According to PET-OMat-S (machine-learned potential), tetragonal CaRuFeGe2 in I-4m2, #119 has a cell volume (Z = 2) of 176.9 Å³ and a volume per atom of 17.69 Å³.

According to HSE, monoclinic LaYFe2CSi2 in Cm, #8 has a cell volume (14 atoms) of 226.7 Å³ and a volume per atom of 16.20 Å³.